HISS+SOC run on TlCdAsBr6 (P312) finished: computed minimum direct band gap = 3.570 eV, harmonic mean of the directional hole effective masses = 1.113 mₑ
r²SCAN run on ScCo6Ge4Si2 (P6/mmm) finished: wavelength of the reflectance dip = 630 nm, dip reflectivity R_dip = 35 %
MS-PBEl run on WTiSiC3 (P3m1) finished: computed E_gap = 0.00 eV
r²SCAN run on Y2FeIr4B4 (Fmmm) finished: nearest-neighbour bond length d(Fe–B) = 2.02 Å, nearest-neighbour bond length d(Ir–B) = 2.15 Å, nearest-neighbour bond length d(Y–B) = 2.98 Å
r²SCAN+U run on NiPtF6 (R-3), at 600 K finished: κ_lat = 5.2 W m⁻¹ K⁻¹, phonon thermal conductivity of the isotopically pure crystal = 5.2 W m⁻¹ K⁻¹, lattice thermal conductivity of a polycrystal with 100 nm grains = 4.2 W m⁻¹ K⁻¹, lattice thermal diffusivity αL = 1.6 mm²/s, volumetric heat capacity at constant volume = 3.26 MJ/(m³ K), anharmonic phonon linewidth as a percentage of phonon frequency (weighted by heat capacity) = 5.1
r²SCAN+U run on FeAlF6 (R-3), at 300 K finished: median phonon mean free path for heat conduction = 18 nm, median phonon group velocity (heat-carrying modes) = 3.2 km/s, median τ of heat-carrying phonons = 5.1 ps
DFT-LDA run on YSeI (Pmmn), -2% biaxial strain in the (001) plane (remark: without LO-TO splitting) finished: top zone-centre optical mode = 232 1/cm
r²SCAN run on AgHg2TlS4 (I-42m), Cd_Hg, 1 in 8 finished: computed E_LUMO − E_HOMO = 0.000 eV
r²SCAN+rVV10 run on C6H7N3OS (P-1) finished: electron effective mass m* = 7.00 mₑ
r²SCAN + SOC run on CuSi2P3 (Imm2), free holes (remark: The undoped crystal's own electrons and holes change the coefficient by 10 μV/K or more up to 10²⁰ per cm³ at 300 K, up to 10²⁰ at 600 K and up to 10²⁰ at 900 K, and the second set's often at heavier doping and lower temperature too. Those values, of which some even have their sign reversed, hang on the overlap, and on giving electrons and holes the same relaxation time. r2SCAN can close a real gap. HSE06 gives these bands a gap of 0.27 eV) finished: Seebeck coefficient at 900 K and a carrier concentration of 1e+18 cm⁻³ = -39 uV/K, Seebeck coefficient at 900 K and a carrier concentration of 1e+19 cm⁻³ = -36 uV/K, Seebeck coefficient at 900 K and a carrier concentration of 1e+20 cm⁻³ = -2 uV/K, Seebeck coefficient at 900 K and a carrier concentration of 1e+21 cm⁻³ = 58 uV/K
r²SCAN run on SrNi5As3(001) (Cmcm), no spin finished: work function = 2.77 eV
r²SCAN run on copper(I) sulfate (Cu2SO4) (C2/c) finished: second-order elastic constant C46 = 3.0 GPa
r²SCAN run on Fe5Se4 (I4/m) finished: maximum spin moment within an atomic sphere = 3.04 Bohr magnetons
r²SCAN run on Sc3ZrIn4 (Pmma) finished: E_form = -0.49 eV atom⁻¹
GW (G0W0 from r²SCAN) run on beta-quartz germanium dioxide finished: computed minimum direct band gap = 6.648 eV [observed: GeO2 (rutile, P42/mnm): band gap 4.6 eV]
r²SCAN+rVV10 run on InAs2Se6 (C2/c) finished: magnitude of e²qQ/h at the As site = 110 MHz, max. NQR freq. (As) = 62.4 MHz
GGA-PBEsol run on Ag2Sn3Se8 (C2/m), V_Ag^×, 26-atom cell, from the pure elements finished: formation energy = 0.91 eV
r²SCAN run on KNaV2O6 (C2/c) finished: rms vibrational amplitude of V in the a direction at 298 K = 0.101 Å, root-mean-square displacement of vanadium along the c axis at 298 K = 0.087 Å, rms vibrational amplitude of O in the a direction at 298 K = 0.134 Å, root-mean-square displacement of oxygen atoms along b at 298 K = 0.145 Å, root-mean-square displacement of oxygen along the c axis at 298 K = 0.123 Å
PBEsol on HSE06 bands run on h-BN (P63/mmc), holes finished: drift mobility μa along a at T = 300 K = 110 cm2/V·s, c-axis drift mobility (300 K) = 20 cm2/V·s
r²SCAN run on AgPdGaF6 (P42nm) finished: mh (∥ ab) = 4.5 mₑ
r²SCAN run on BaSr2Ca2Ge2N6 (C2/m) finished: calculated density = 4.70 g/cm3, energy above the convex hull of competing phases = -13 meV/atom, crystal binding energy relative to isolated atoms = 4.43 eV atom⁻¹
r²SCAN + SOC run on Hf2CrFe3 (R-3m) finished: mL(Hf) with spins along the c direction = -0.008 Bohr magnetons, mL(Cr) with spins along the c direction = -0.082 Bohr magnetons, Cr orbital moment for magnetization along the a axis = -0.032 Bohr magnetons, Fe orbital moment for magnetization along the a axis = 0.041 Bohr magnetons
r²SCAN run on SrAg2Al (P6_3/mmc) finished: imaginary dielectric function ε2 (interband only) at 0.5 eV = 15, imaginary dielectric function ε2 (interband only) at 0.75 eV = 8.8, imaginary dielectric function ε2 (interband only) at 1 eV = 15, imaginary dielectric function ε2 (interband only) at 1.25 eV = 13, imaginary dielectric function ε2 (interband only) at 1.5 eV = 6.3, imaginary dielectric function ε2 (interband only) at 2 eV = 7.5
r²SCAN run on KNaTeO3·3H2O (P31c) finished: ⟨q_Bader⟩(K) = 0.87 e, ⟨q_Bader⟩(Na) = 0.89 e, ⟨q_Bader⟩(H) = 0.62 e, ⟨q_Bader⟩(Te) = 2.25 e, ⟨q_Bader⟩(O) = -1.29 e
r²SCAN run on Li3Mg2OsO6 (C2/m) finished: maximum spin moment within an atomic sphere = 1.41 Bohr magnetons
MACE-MPA-0 (machine-learned potential) run on ScTiRuFe (F-43m) finished: E_form = -0.42 eV atom⁻¹
r²SCAN run on Ca2TaN3 (Cmce) finished: calculated density = 5.37 g/cm3
r²SCAN run on D019 Ti3In (P6_3/mmc) finished: resistivity ρa at T = 300 K = 100 uOhm cm, electrical resistivity along the c axis at 300 K = 45 uOhm cm
r²SCAN run on YCu4Si2 (Cmmm) finished: imaginary dielectric function ε2 (interband only) at 3 eV = 12, imaginary dielectric function ε2 (interband only) at 5 eV = 8.8
r²SCAN shifted to the HSE06 gap run on Ca13Sc6F43 (R3) finished: computed optical absorption onset relative to Eg = 0.00 eV, absorption coefficient at 589 nm from direct transitions = 2.8 per μm, maximum theoretical PV efficiency for a 0.5-micrometer-thick absorber (direct absorption only) = 4.0 %
GGA-PBEsol run on TiMo2 (Cmmm), on the lattice of TiNb2 finished: wavenumber of the lowest-lying optical phonon at the Brillouin zone centre (negative if imaginary) = 113.7 1/cm
r²SCAN shifted to the HSE06 gap run on Ru2AsP3 (Pm) finished: long-wavelength refractive index = 3.98, electronic contribution to the dielectric constant = 15.9, n(589 nm) = 4.95, long-wavelength birefringence = 0.410, birefringence at a wavelength of 589 nm = 0.745, energy at which direct absorption first reaches 1 per micrometre = 1.65 eV